Computed values

Q: What does DFT (r2SCAN) give for CaAu4InGa2 in R-3m?
A: The bulk modulus B is 73 GPa.

Q: What does DFT (r2SCAN) give for monoclinic Pd₆SnB₂ in C2/m?
A: The calculated bandgap is 0.00 eV.

Q: What does DFT (r2SCAN) give for Zr3PdPt2Ga2Al in Amm2?
A: The nearest-neighbour Pd–Al distance is 2.55 angstrom, the nearest-neighbour Pd–Ga distance is 2.60 angstrom, the nearest-neighbour Pt–Al distance is 2.66 angstrom and the nearest-neighbour Zr–Pt distance is 2.80 angstrom.

Q: What does hybrid DFT (HSE06) give for ilmenite-type ZnSnO3 in R-3 (+3.6% uniaxial strain along [0001])?
A: The volume per atom is 11.7 Å^3/atom.